First-principles data

With HSE06 + spin-orbit coupling, we obtain for n-type carriers in YCuZnAs2 [P3m1] a (S²σ/τ)_max at T = 300 K of 21 ×10¹⁰ W/(m K² s), a (S²σ/τ)_max at T = 600 K of 58 ×10¹⁰ W/(m K² s) and a (S²σ/τ)_max at T = 900 K of 97 ×10¹⁰ W/(m K² s).